DFT results

* TlSr2I5 (I4cm): PBE volume of the conventional unit cell (32 atoms) 1327 Å³
* ReMoS4 (C2/m): PBE+D3(BJ) volume of the unit cell 408.8 Å³, number of atoms in the cell 24
* CaBa3S4 (Cmmm): PBEsol unit cell volume (16 atoms) 470.9 Å³
* HfZr2TiSe8 (R3m): PBEsol conventional cell volume (hexagonal axes) 743.1 Å³, number of formula units Z 3
* ScYbNaS3 (C2/m): HSE06 cell volume V (Z = 4) 501.8 Å³
* ZnHgCd2S4 (Pmm2): r2SCAN unit-cell volume (8 atoms) 191.4 Å³
* AuPdSr2As2 (P-6m2): r2SCAN conventional cell volume 145.6 Å³, number of atoms in the cell 6
* In2AsSb (P-4m2): r2SCAN volume of the conventional unit cell 127.2 Å³, number of formula units Z 1, volume per atom 31.80 Å³